Calculations on Hf₂Rh₃Sn₃ (space group P6₃/mcm) with r2SCAN (remark: the magnetic order is undecided) yield a maximum magnetic moment on an individual atom of 0.05 Bohr magnetons, a saturation magnetization of 0.02 T, an unsigned degree of spin polarisation at EF of 11 % and a min(E_non-FM) − EFM of 1 meV per magnetic atom.
Calculations on CN₂Ni (space group P6₃/mmc) with r²SCAN+rVV10 yield a maximum magnetic moment on an individual atom of 1.47 Bohr magnetons, a saturation magnetization of 0.00 T and a min(E_non-FM) − EFM of -160 meV per magnetic atom.